Computed values

Calculations on a (001) slab of hafnium niobium carbide HfNb₅C₄ in C2/m, no. 12 (terminated by half a plane of Nb over Nb and C) with DFT (r2SCAN) yield a WF of 3.24 eV.